First-principles data

r2SCAN+rVV10 predicts that AcCuTe2 (space group P21/c, no. 14) has an E_form of -1.2 eV atom⁻¹.
r²SCAN gives SnCd5SeTe5 (space group Pm, no. 6) an E_form of -0.4 eV atom⁻¹.
optB88-vdW gives MgLaCu (space group P4/nmm) an E_form of -0.2 eV atom⁻¹.
r²SCAN gives LaNdOs2P2O2 (space group P4mm, no. 99) an E_form of -2.1 eV atom⁻¹.
HSE06+D3(BJ) gives Ti3TeSe5 (space group P31m, no. 157) an E_form of -1.2 eV atom⁻¹.
r²SCAN predicts that Sc6SbP3S2 (space group C2/m, no. 12) has an E_form of -1.7 eV atom⁻¹.
SCAN predicts that Si4AsN3O2 (space group Cc, no. 9) (31% unlike-species pairs, P1 ordering) (remark: doubtful: it includes the strain energy of another functional's geometry) has an E_form of -1.5 eV atom⁻¹.
r²SCAN gives LaMnN3 (space group C2/m, no. 12) an E_form of -0.8 eV atom⁻¹.
LDA gives ZnGaSnAs3 (space group Imm2, no. 44) an E_form of -0.1 eV atom⁻¹.
r²SCAN predicts that Mn2Pt5Ga (space group Pbam, no. 55) has an E_form of -0.7 eV atom⁻¹.
r²SCAN gives KAgSnS3 (space group Pc, no. 7) an E_form of -0.7 eV atom⁻¹.
r²SCAN gives a configurationally random alloy of GexPt1−xO2 (x = 0.5) (space group P42/mnm, no. 136) (remark: The cell didn't keep the structure that is given, since the atoms of one kind of site moved 0.14 Å together, so its values are those of a distorted form) an E_form of -1.2 eV atom⁻¹.
r2SCAN+U+rVV10 predicts that Co3(PO4)2·8H2O (space group C2/m) has an E_form of -1.4 eV atom⁻¹.
r²SCAN gives TiVW6 (space group P4/mmm, no. 123) an E_form of -0.1 eV atom⁻¹.
r²SCAN gives Ca2LaPdPt2Sn3 (space group Amm2, no. 38) an E_form of -1.0 eV atom⁻¹.
PET-OMat-S (machine-learned potential) gives La2Au8InAg (space group P-4m2, no. 115) (1/1 SL) an E_form of -0.5 eV atom⁻¹.